formula; space group; system; theory; remark; thermoelectric power (TEP) at 900 K with doping of 1e+18 per cubic centimetre [μV K⁻¹]; thermoelectric power (TEP) at 900 K with doping of 1e+19 per cubic centimetre [μV K⁻¹]; thermoelectric power (TEP) at 900 K with doping of 1e+20 per cubic centimetre [μV K⁻¹]; thermoelectric power (TEP) at 900 K with doping of 1e+21 per cubic centimetre [μV K⁻¹]
tetragonal In2SnTe4; I-4; conduction electrons; r2SCAN+SOC; The undoped crystal's own electrons and holes change the coefficient by 10 μV/K or more up to 10¹⁸ per cm³ at 600 K and up to 10¹⁹ at 900 K, and the second set's often at heavier doping and lower temperature too. Those values hang on the gap, and on giving electrons and holes the same relaxation time. r2SCAN usually makes a gap too narrow. HSE06 gives these bands a gap of 0.66 eV; -55; -191; -164; -108